orthorhombic V5B6 (vanadium boride) [Cmmm, #65] / DFT (r2SCAN) / V/N: 8.6 Å3/atom